compound, symmetry, theory, result
Tl2CuAlF6, Fm-3m, r2SCAN meta-GGA, unit cell volume 562.0 Å³; number of formula units Z 4; volume per atom 14.05 Å³
A15 Mo3Pt, Pm-3n, DFT-LDA, unit cell volume (8 atoms) 119.8 Å³; volume per atom 14.98 Å³